* P63/mmc PdTe(10-10) on Fm-3m TaN(100): r²SCAN+rVV10 work of separation (WoS) 1.28 J m⁻², closest atomic contact across the interface 2.75 angstrom, ΔΦ (film relative to the substrate) 1.79 eV
* PbTi3O7(100) covered by Co2Si(100), coincidence cell 3: r²SCAN+rVV10 (remark: this method failed a lab check: work of separation) work of separation (WoS) 1.36 J m⁻²
* MoSe2(0001) covered by RuTe2(111): r²SCAN+rVV10 work of separation (WoS) 0.399 J m⁻², closest atomic contact across the interface 3.45 angstrom, interfacial dipole energy 0.0383 eV
* I4/m Ti5Te4(110) on I-42m Cu2CdGeTe4(110): r²SCAN+rVV10 (remark: this method failed a lab check: work of separation) work of separation (WoS) 0.721 J m⁻²
* AlAs(110) covered by Co2MnSn(110): r²SCAN+rVV10 (remark: this method failed a lab check: work of separation) work of separation (WoS) 1.98 J m⁻²
* NaInS2(10-14) covered by BiOCl(001): r²SCAN+rVV10 work of separation (WoS) 0.462 J m⁻², closest atomic contact across the interface 2.74 angstrom, interfacial dipole energy 0.179 eV
* YF3(111) covered by Pm(0001): r²SCAN+rVV10 (remark: this method failed a lab check: work of separation) work of separation (WoS) 1.17 J m⁻²
* AlInN2(100) [wurtzite (11-20)] covered by Ir(110): r²SCAN+rVV10 (remark: this method failed a lab check: work of separation) work of separation (WoS) 2.98 J m⁻²
* tetragonal MoO2(100) covered by TiGa3(112): r²SCAN+rVV10 work of separation (WoS) 1.90 J m⁻², closest atomic contact across the interface 1.83 angstrom, ΔΦ (film relative to the substrate) -2.11 eV
* SrIn2P2(0001) covered by HoAs(100): r²SCAN+rVV10 (remark: this method failed a lab check: work of separation) work of separation (WoS) 1.17 J m⁻²
* Au(111) covered by TiSe(10-10): r²SCAN+rVV10 work of separation (WoS) 1.14 J m⁻², closest atomic contact across the interface 2.61 angstrom, ΔΦ (film relative to the substrate) -1.27 eV
* NaLuS2(10-14) covered by PrCd(100): r²SCAN+rVV10 (remark: this method failed a lab check: work of separation) work of separation (WoS) 1.38 J m⁻²
* InGaAs2(001) [zincblende (100)] covered by BaNb4O6(001): r²SCAN+rVV10 (remark: this method failed a lab check: work of separation) work of separation (WoS) 1.12 J m⁻²
* Cu(111) on Ga2O3(100) (β-gallia structure): r²SCAN+rVV10 (remark: this method failed a lab check: a work of adhesion's change between two substrates) interfacial cleavage energy 0.80 J m⁻², work of adhesion W_ad (at most 2γ_metal) 0.80 J m⁻², contact angle θ 125 degrees
* cubic ZnS(100) covered by Mg3Sb2(0001): r²SCAN+rVV10 work of separation (WoS) 1.08 J m⁻², closest atomic contact across the interface 2.50 angstrom, interfacial dipole energy -0.851 eV
* Pt3Sn(111)/Pt2Si(101) interface: r²SCAN+rVV10 interfacial cleavage energy 2.60 J m⁻², work of adhesion W_ad (at most 2γ_metal) 2.60 J m⁻², contact angle θ 58 degrees, film–substrate separation 2.08 angstrom